According to PBE, Ag5 Ga1 Ta2 (P-4m2, #115) has a DOS near EF (about ±0.4 eV) of 0.551 states/eV per atom.

At the PBE+D4 level, NaTl-type LiZn shows a DOS near EF (about ±0.4 eV) of 0.307 states/eV per atom.

According to revPBE, Al2 B6 Ta1 (R-3m, #166) has a DOS near EF (about ±0.4 eV) of 0.150 states/eV per atom.

At the r2SCAN level, C1 Hf4 N3 (C2/m, #12) shows a DOS near EF (about ±0.4 eV) of 0.251 states/eV per atom.

According to r2SCAN, Ge substituting for Bi in NdBi2O4Br (P4/mmm) (1 in 8) has a DOS near EF (about ±0.4 eV) of 0.414 states/eV per atom, a near-EF spin polarization of 95.40 %, a total spin magnetic moment of the cell of 11 μ_B and a max. atomic spin moment ms of 2.551 μ_B.

At the WC level, Hf1 N2 Zr1 (P4/mmm, #123) shows a DOS near EF (about ±0.4 eV) of 0.316 states/eV per atom.

According to PBEsol, antiperovskite La3InN has a DOS near EF (about ±0.4 eV) of 0.572 states/eV per atom, a modulus of rigidity (Hill average) of 45.61 GPa, a VRH-averaged elastic modulus E of 113.0 GPa, a C11 of 142.7 GPa, a C12 of 36.65 GPa and a C44 of 41.24 GPa.

According to LDA, Rh (Fm-3m, #225) has a DOS near EF (about ±0.4 eV) of 1.344 states/eV per atom.

According to r2SCAN, rock-salt NbC (Fm-3m) has a DOS near EF (about ±0.4 eV) of 0.352 states/eV per atom, an intraband plasma frequency ωp (isotropic average) of 7.677 eV and a mean ρ0 × λ over crystal directions of 7.133 10⁻¹⁶ Ω m².

At the r2SCAN level, Al1 Fe3 (Fm-3m, #225) (remark: doubtful: the average over energy may be far from the value at the Fermi level itself, and can even change the other way) shows a DOS near EF (about ±0.4 eV) of 0.755 states/eV per atom and a near-EF spin polarization of -54.02 %.

At the PBE level, Ag1 Ir3 (Pm-3m, #221) shows a DOS near EF (about ±0.4 eV) of 1.474 states/eV per atom and a mixing energy relative to Ir and Ag in the Fm-3m structure of 481.6 meV per atom.

At the PBEsol level, Hf2 Ir1 (I4/mcm, #140) shows a DOS near EF (about ±0.4 eV) of 0.958 states/eV per atom.